Computed values

Mo2ReS4Se2 (No. 8), +0.75% biaxial strain in the (001) plane by r²SCAN+D3(BJ) -> maximum first-shell bond length around selenium 2.532 Å, εzz (z normal to the (001) plane) -0.334 %